non-crystalline ZnInOx (Zn:In = 54:46) was studied in r2SCAN+rVV10 (remark: a learned potential made the glass), where its vibrational entropy at 300 K equals 2.80 k_B per atom and its zero-point energy equals 58.0 meV/atom.
Within r²SCAN, Ca2LaPt2 in P21/m is found to have an energy above hull of 28 meV/atom, a cohesive energy of 4.86 eV/atom, a states at Fermi level of 0.50 per eV per atom, an unenhanced Sommerfeld coefficient of 5.85 mJ/(mol K²), a density of 7.26 g/cm³ and a formation energy with spin-orbit coupling of -0.933 eV/atom.
Within r²SCAN, Heusler Rh2CuSn in Fm-3m is found to have a vibrational entropy (50 K) of 11.6 J/(mol K), a vibrational entropy (100 K) of 44.0 J/(mol K), a vibrational entropy (200 K) of 98.8 J/(mol K), a vibrational entropy (298 K) of 135.6 J/(mol K), a vibrational entropy (600 K) of 203.6 J/(mol K) and a vibrational entropy (1000 K) of 254.0 J/(mol K).
Within PBEsol+DMFT, a (110) film of RhPt4 (about 9 Å thick ({210} on the underlying cubic axes), with Ni for the outermost Pt) is found to have an electronic heat capacity coefficient γ of 32.820 mJ/(mol K²).
Y2ZnBi4 in P-4m2 was studied in r2SCAN+rVV10, where its energy above hull equals 69 meV/atom, its cohesive energy equals 3.53 eV/atom, its states at Fermi level equals 0.26 per eV per atom, its unenhanced Sommerfeld coefficient equals 4.20 mJ/(mol K²), its density equals 9.13 g/cm³ and its formation energy with spin-orbit coupling equals -0.570 eV/atom.
NiCuAu in Cmcm was studied in r²SCAN, where its energy above hull equals 87 meV/atom, its cohesive energy equals 3.94 eV/atom, its states at Fermi level equals 0.58 per eV per atom, its unenhanced Sommerfeld coefficient equals 4.08 mJ/(mol K²), its density equals 13.42 g/cm³ and its formation energy with spin-orbit coupling equals 0.034 eV/atom.
Within r²SCAN, LaPdCuSi2 in I-4m2 is found to have an energy above hull of 0.0 meV/atom, a cohesive energy of 5.04 eV/atom, a states at Fermi level of 0.36 per eV per atom, an unenhanced Sommerfeld coefficient of 4.20 mJ/(mol K²) and a density of 6.84 g/cm³.
Within r²SCAN, ordered Ge0.125Si0.875O2 in P3121 is found to have a vibrational entropy (50 K) of 3.0 J/(mol K), a vibrational entropy (100 K) of 10.5 J/(mol K), a vibrational entropy (200 K) of 27.6 J/(mol K), a vibrational entropy (298 K) of 43.2 J/(mol K), a vibrational entropy (600 K) of 81.3 J/(mol K) and a vibrational entropy (1000 K) of 115.2 J/(mol K).